Q: What does N12 give for HfAu2Al in Fm-3m?
A: The volume of the conventional unit cell (16 atoms) is 280.9 Å³.

Task: estimate the r²SCANh result for bixbyite In2O3 in Ia-3.
Answer: volume of the conventional unit cell 1038 Å³ and number of atoms in the cell 80

Task: estimate the BEEF-vdW result for Zn2Sn2As3Sb in C2.
Answer: volume of the conventional unit cell 455.6 Å³ and number of atoms in the cell 16

Task: estimate the GAM result for MgZrNi2 in P4/mmm.
Answer: volume of the conventional unit cell (Z = 1) 64.01 Å³

Q: What does LAK give for SnPbBi2O4Cl2 in Amm2?
A: The volume of the conventional unit cell is 403.0 Å³ and the number of formula units Z is 2.

Task: estimate the r²SCAN+U+rVV10 result for Rb2NaCrBr6 in Fm-3m.
Answer: volume of the conventional unit cell 1210 Å³ and number of formula units Z 4

Q: What does SevenNet-l3i5 (machine-learned potential) give for PbLa2ZrO6 in I-42m?
A: The volume of the conventional unit cell (Z = 2) is 343.9 Å³.

Task: estimate the MS-B86bl result for Zr6CAs in R-3.
Answer: volume of the conventional unit cell (hexagonal axes) 485.6 Å³ and number of atoms in the cell 24

Q: What does PET-OMat-S (machine-learned potential) give for Ca2Fe2P2CN in Imma?
A: The volume of the conventional unit cell (Z = 4) is 447.8 Å³.

Task: estimate the r2SCAN result for Co2In2SnSb in R3m.
Answer: volume of the conventional unit cell (hexagonal axes, Z = 3) 347.7 Å³ and volume per atom 19.32 Å³

Q: What does r²SCAN+U give for CoTaO4 in I41md?
A: The volume of the conventional unit cell is 262.1 Å³, the number of atoms in the cell is 24 and the volume per atom is 10.92 Å³.

Task: estimate the MACE-MPA-0 (machine-learned potential) result for Ti3Ni3GeSi2 in P-62m.
Answer: volume of the conventional unit cell 121.7 Å³ and number of formula units Z 1